crystal, space group, theory, elastic constant (C44) [GPa], elastic constant (C55) [GPa], elastic constant (C66) [GPa]
Ru5GaAl6, Immm, r2SCAN, 134, 106, 104
YMg5Ni2, Immm, r2SCAN, 17.4, 37.2, 47.2